First-principles data

Rb2Al(IO3)6 (R-3) / r2SCAN / spin contribution to the total magnetic moment with SOC: 0.73 μB per formula unit
Hf3Co2 (C2/m) / r2SCAN / spin contribution to the total magnetic moment with SOC: 0.27 μB per formula unit
RbYbInSe3 (Cmcm) / r2SCAN+rVV10 / spin contribution to the total magnetic moment with SOC: 0.10 μB per formula unit
CsRb2Np3S8 (R3m) / r2SCAN+rVV10 / spin contribution to the total magnetic moment with SOC: 2.86 μB per formula unit
Ni9SbAs2 (P4/mmm) / r2SCAN / spin contribution to the total magnetic moment with SOC: 3.44 μB per formula unit
Y5Sb3 (Pnma) / r2SCAN+rVV10 / spin contribution to the total magnetic moment with SOC: 0.81 μB per formula unit